Computed values

[HSE06 hybrid DFT] Cu-Co-Pt-Ni compound Cu2Co2PtNi (P4/mmm): magnetic moment = 0.94 μB per atom
[G0W0 with spin-orbit coupling] MgCd3S4 (I-42m): theoretical band gap = 3.06 eV